DFT results

Within DFT-r2SCAN, K2AlF6 (P-3m1, trigonal) (pressurized to 20 GPa) is found to have a calculated energy gap of 0.00 eV.

Within DFT-HSE06, the (100) facet of Nb2TiMoC4 (I-4m2, tetragonal) (8.8 Å thick layer) is found to have a calculated energy gap of 0.00 eV.

Fe2PdCl8 (C2/m, monoclinic) was studied in DFT-HSE06, where its calculated energy gap equals 2.87 eV.

Within DFT-HSE06, KAl(BH4)4 (Fddd, orthorhombic) is found to have a calculated energy gap of 7.96 eV.

PtSe (R3m, rhombohedral) ((0001) in-plane biaxial strain of +1%) was studied in DFT-PBEsol, where its calculated energy gap equals 0.00 eV.

V16Se15Cl (Fmm2) was studied in DFT-HSE06, where its calculated energy gap equals 0.26 eV.

Within DFT-HSE06, ZnHfO3 (R-3c, rhombohedral) is found to have a calculated energy gap of 5.25 eV.

Within DFT-HSE06, tetragonal perovskite KNbO3 (uniaxially strained by -4.5% along [001], zero transverse strain) is found to have a calculated energy gap of 2.91 eV.

Y16Hf4N20Cl (P1, triclinic) (non-spin-polarized) was studied in DFT-r2SCAN, where its calculated energy gap equals 0.00 eV.

GaAl4N5 (Immm, orthorhombic) was studied in GW (G0W0 from r²SCAN), where its calculated energy gap equals 4.90 eV.

Within DFT-HSE06, In2AlP3 (I-4m2, tetragonal) is found to have a calculated energy gap of 2.10 eV.

Na2LaBiSe4 (P2/m, monoclinic) was studied in DFT-HSE06, where its calculated energy gap equals 2.13 eV.